{"formula": "CsF3", "sg": "R-3m", "xc": "r²SCAN", "E above hull [meV per atom]": 0.0, "atomization energy per atom [eV atom⁻¹]": 2.41, "crystal density [g/cc]": 4.09}
{"formula": "Z phase (TaCrN)", "case": "ε_biax = -1.5% in the (001) plane", "xc": "PBEsol", "softest optical mode frequency at q = 0 (negative if unstable) [cm⁻¹]": 110.5}